| formula | space group | theory | remark | energy of formation [eV/atom] |
|---|---|---|---|---|
| LaY3Ru | Cm, no. 8 | r2SCAN meta-GGA | - | -0.17 |
| kyawthuite (bismuth antimonate) | C2/c, no. 15 | r2SCAN meta-GGA | - | -1.52 |
| Ca2Ti2SnO8 | C2/m, no. 12 | DFT-LDA | doubtful: it includes the strain energy of another functional's geometry | -3.18 |
| MgCdMnF6 | P-31c, no. 163 | r²SCAN+U | - | -3.05 |
| Sn3As2Te6 | R-3m, no. 166 | r²SCAN+rVV10 | - | -0.13 |
| FeAuAs4 | P2/m, no. 10 | r2SCAN meta-GGA | doubtful: it includes the strain energy of another functional's geometry | -0.03 |
| EuNb2V2 | P-3m1, no. 164 | r2SCAN meta-GGA | - | 0.10 |
| Hf3Zr3CuSb2 | P-62m, no. 189 | r2SCAN meta-GGA | - | -0.47 |
| TiRh3Al2 | P-3m1, no. 164 | r2SCAN meta-GGA | - | -1.08 |
| CrCo2PdN | P4/mmm, no. 123 | r2SCAN meta-GGA | - | -0.12 |
| Ti2PtAu | P4/mmm, no. 123 | r2SCAN meta-GGA | - | -0.70 |
| Fe2In2Th4GeAsO10 | P4mm, no. 99 | r2SCAN meta-GGA | - | -2.75 |